First-principles data

## naldrettite (Pd2Sb)
MACE-MPA-0 (machine-learned potential) results
volume of the unit cell (Z = 8): 434.0 Å³

## KNO2 (#14)
r2SCAN results
volume of the conventional unit cell (16 atoms): 281.6 Å³